CoAu8 (I4/mmm) | EAM (force field) (remark: not the ground state) | unit cell volume (18 atoms): 293.7 Å³ | volume per atom: 16.32 Å³
magnesium gallium selenide (MgGa2Se4) (P-42m) | TM | unit cell volume: 173.6 Å³ | number of formula units Z: 1 | volume per atom: 24.80 Å³
YGe (Pnma) | DFT (r2SCAN) | unit cell volume: 181.6 Å³ | number of formula units Z: 4 | volume per atom: 22.70 Å³
copper cobalt tin telluride (CuCoSnTe4) (Imma) | r²SCAN+rVV10 | unit cell volume: 719.9 Å³ | number of atoms in the cell: 28
Al4P2AsSb (P-42m) | SevenNet-0 (machine-learned potential) | unit cell volume: 186.2 Å³ | number of atoms in the cell: 8
fcc Pt | rVV10 | unit cell volume (4 atoms): 64.88 Å³ | volume per atom: 16.22 Å³
tungsten sulfide (W3S7) (Pmmn) | r²SCAN+rVV10 | unit cell volume (20 atoms): 428.6 Å³ | volume per atom: 21.43 Å³
Sr-Au-Bi compound SrAuBi (P6_3mc) | DFT (r2SCAN) | unit cell volume (Z = 2): 179.8 Å³